Computed values

ZrTi5O2 in Imm2 by GGA-PBEsol (remark: doubtful: the cells may differ in a second way, such as a distortion that only some of them made, so their differences needn't come from the stated change) -> unit cell volume 222.7 Å³, number of formula units Z 2